Calculated properties

| Compound | Symmetry | Method | Result |
|---|---|---|---|
| Ca2Pt2ZnSn3 | Cm | r2SCAN meta-GGA | unscreened plasma energy of free electrons 4.14 eV; least unscreened plasma energy over polarisations 3.63 eV; lowest plasmon 13.11 eV; plasmonic quality −ε1/ε2 at 633 nm 0.00; sunlight absorbed by an opaque piece 44 %; daylight through a 10 nm film 27 % |
| intermetallic PtAu<sub>5</sub> | Cmmm | DFT (PBEsol) | lowest optical phonon at the zone centre (negative if imaginary) 76.93 cm⁻¹ |